First-principles data

1. K3PdH5 (space group P4/mbm), holes: r2SCAN with spin–orbit coupling peak relaxation-time-normalized power factor at 300 K 4.4 ×10¹⁰ W/(m K² s), peak relaxation-time-normalized power factor at 600 K 8.8 ×10¹⁰ W/(m K² s), peak relaxation-time-normalized power factor at 900 K 10 ×10¹⁰ W/(m K² s)
2. half-Heusler YNiSb, valence-band holes: r2SCAN with spin–orbit coupling (remark: The undoped crystal's own electrons and holes change the coefficient by 10 μV/K or more up to 10¹⁹ per cm³ at 600 K and up to 10²⁰ at 900 K, and the second set's often at heavier doping and lower temperature too. Those values hang on the gap, and on giving electrons and holes the same relaxation time. HSE06 gives these bands a gap of 0.39 eV) maximum S²σ/τ at 300 K for abs(S) ≥ 100 μV/K 7.9 ×10¹⁰ W/(m K² s)